AlCrMn$_{2}$ in P4/mmm, tetragonal
functional: r²SCAN
ρλ product along the least favorable axis: 14.5 ×10⁻¹⁶ Ω m²
degree of spin polarization of the current: 40 %

Ir$_{2}$Rh$_{2}$Ni$_{3}$ in C2/m, monoclinic
functional: r²SCAN
ρλ product along the least favorable axis: 10.2 ×10⁻¹⁶ Ω m²
degree of spin polarization of the current: -28 %

Zn$_{6}$Rh in Cmmm, orthorhombic
functional: r²SCAN
ρλ product along the least favorable axis: 13.9 ×10⁻¹⁶ Ω m²

PtPd$_{3}$Fe$_{2}$ in Cmcm, orthorhombic
functional: r²SCAN
ρλ product along the least favorable axis: 16.8 ×10⁻¹⁶ Ω m²
degree of spin polarization of the current: 57 %

PdNiScSi$_{3}$ in I4/mmm, tetragonal
functional: r²SCAN
ρλ product along the least favorable axis: 74.4 ×10⁻¹⁶ Ω m²

Ni$_{2}$SrGe in P6$_{3}$/mmc, hexagonal
functional: r²SCAN
ρλ product along the least favorable axis: 88.1 ×10⁻¹⁶ Ω m²

RhCo$_{2}$Hf$_{3}$ in Cmmm, orthorhombic
functional: r²SCAN
ρλ product along the least favorable axis: 20.6 ×10⁻¹⁶ Ω m²
degree of spin polarization of the current: 33 %

Ni$_{7}$Y$_{3}$As$_{4}$ in C2/m, monoclinic
functional: r²SCAN
ρλ product along the least favorable axis: 29.1 ×10⁻¹⁶ Ω m²

Ni3Cu in Pnma
functional: r²SCAN
ρλ product along the least favorable axis: 10.6 ×10⁻¹⁶ Ω m²
degree of spin polarization of the current: 75 %

Nb$_{2}$ZrSb in Cmcm, orthorhombic
functional: r²SCAN
ρλ product along the least favorable axis: 55.9 ×10⁻¹⁶ Ω m²

Hf6Zn5In in Immm
functional: r²SCAN
ρλ product along the least favorable axis: 23.4 ×10⁻¹⁶ Ω m²

Ag$_{4}$Mg$_{3}$ in I4/mmm, tetragonal
functional: r²SCAN
ρλ product along the least favorable axis: 11.1 ×10⁻¹⁶ Ω m²

CeAuGe in P63/mmc
functional: r²SCAN
ρλ product along the least favorable axis: 143 ×10⁻¹⁶ Ω m²
degree of spin polarization of the current: -34 %

Ni2PdSi4 in R-3m
functional: r²SCAN
ρλ product along the least favorable axis: 44.7 ×10⁻¹⁶ Ω m²

Ca2NiRh3Sb4 in P-4m2
functional: r²SCAN
ρλ product along the least favorable axis: 36.6 ×10⁻¹⁶ Ω m²

V5CP2 in Pbam
functional: r²SCAN
ρλ product along the least favorable axis: 24.2 ×10⁻¹⁶ Ω m²